First-principles data

## MnNb3O8 [Cm]
HSE results
sizes of the largest moments within atomic spheres (Mn): 4.08 μB
sizes of the largest moments within atomic spheres (Nb): 0.33 μB

## zinc-blende GaAs [No. 216], Sn–In complex (Sn_Ga–In_Ga)
HSE results
binding energy (positive if they attract) (Fermi level at the valence band's top): -0.01 eV
binding energy (positive if they attract) (Fermi level at mid-gap): -0.01 eV
binding energy (positive if they attract) (Fermi level at the conduction band's bottom): -0.01 eV
binding energy (positive if they attract) (between neutral defects): -0.01 eV

## TbOF [P4/nmm]
GGA-PBEsol results
volume: 11.7 Å³ per atom

## Mg2Ni9O13 [No. 12]
r2SCAN+U results
formation energy: -1.37 eV per atom

## Na3AlSe3 [No. 14]
r2SCAN+rVV10 results
shear modulus: 11.0 GPa
Young's modulus: 28.8 GPa
Poisson ratio: 0.31
density: 3.19 g/cm³
hydrostatic bulk modulus: 25.7 GPa
universal anisotropy index: 0.66

## PdPtTeO6 [No. 163]
r²SCAN results
hole mass (in the ab plane): 3.9 m_e
hole mass (along c): 5.8 m_e

## Ga4AlInN6 [Cmmm], +1.6% uniaxial strain along [001], other dimensions held
r²SCAN results
lowest optical phonon at the zone centre (negative if imaginary): -101.6 cm⁻¹

## CdZnTeSe [No. 160]
r2SCAN with spin–orbit coupling results
undoped conductivity over relaxation time (600 K): 0.00017 ×10¹⁸ per Ω m s
undoped conductivity over relaxation time (900 K): 0.0081 ×10¹⁸ per Ω m s

## CO2 [No. 60]
r²SCAN results
net magnetic moment: 0.00 μB per atom

## Y5ScSb6 [C2/m]
r2SCAN+rVV10 results
shear modulus: 40.7 GPa
Young's modulus: 101 GPa
Poisson ratio: 0.25
density: 5.85 g/cm³
hydrostatic bulk modulus: 66.3 GPa
universal anisotropy index: 1.1

## Li11Ni13O32 [No. 155]
r²SCAN results
shear modulus: 63 GPa
Young's modulus: 163 GPa

## Sc3MgN [No. 6]
r²SCAN results
log moment slope with log volume: 0.64
hydrostatic bulk modulus: 73.9 GPa

## K3Ta3O6(BO3)2 [P-62m]
at 0 K, r2SCAN results
largest clamped Pockels coefficient r: 0.87 pm/V
largest clamped n³r over the permittivity along the field: 0.32 pm/V
clamped n³r in the best direction: 6.4 pm/V

## Na2VO(SO4)2 [No. 19]
r2SCAN+U results
effective density of valence states at 300 K: 6.3e+20 per cm³
distance to the next valence band of its spin: 0.00 eV
distance to the valence top of the other spin: 0.95 eV

## YPt5Si2 [Immm]
r²SCAN results
permittivity at 633 nm (ε1): 0.72
permittivity at 633 nm (ε2): 22

## Th2Co2Tl [No. 65]
r2SCAN+rVV10 results
density: 12.26 g/cm³
energy above competing phases: -12 meV/atom
cohesive energy: 5.21 eV/atom
states at Fermi level: 0.66 per eV per atom

## CaYCuTe2Se [No. 63], negative charge carriers (e⁻)
r2SCAN with spin–orbit coupling results
remark: The undoped crystal's own electrons and holes change the coefficient by 10 μV/K or more up to 10¹⁸ per cm³ at 900 K, and the second set's often at heavier doping and lower temperature too. Those values hang on the gap, and on giving electrons and holes the same relaxation time. r2SCAN usually makes a gap too narrow. HSE06 gives these bands a gap of 1.01 eV
Seebeck coefficient at 300 K (doping 1e+18 per cm³): -441 μV/K
Seebeck coefficient at 300 K (doping 1e+19 per cm³): -247 μV/K
Seebeck coefficient at 300 K (doping 1e+20 per cm³): -86 μV/K
Seebeck coefficient at 300 K (doping 1e+21 per cm³): -25 μV/K

## Bi2SiS5 [No. 14]
HSE06+D3 results
volume: 25.1 Å³ per atom

## PbPd(BO3)2 [No. 148]
r²SCAN results
distance to the next valence band: 0.44 eV

## Sr3V2MoGe3 [No. 47]
r²SCAN results
formation energy: -0.27 eV per atom

## Pb2Sb2Te3S2 [No. 8]
r²SCAN results
volume: 33.9 Å³ per atom

## Cr2MnRuN [Amm2]
r²SCAN results
quadrupole coupling size (Mn): 30.8 MHz
highest NQR line (Mn): 9.17 MHz
field gradient Vzz (Ru): 1.55 ×10²¹ V/m²
field gradient's asymmetry (Ru): 0.37
quadrupole coupling size (Ru): 17.2 MHz
highest NQR line (Ru): 5.04 MHz

## CuGePSe [R3m], (0001) surface, ending in Cu over Se
r²SCAN results
work function: 3.76 eV

## ErICl2 [C2/m]
r2SCAN+rVV10 results
electron mass within layers: 0.87 m_e
electron density of states mass: 0.97 m_e
effective density of conduction states at 300 K: 2.4e+19 per cm³
distance to the next conduction band: 0.38 eV
hole mass: 6.9 m_e
hole mass within layers: 16 m_e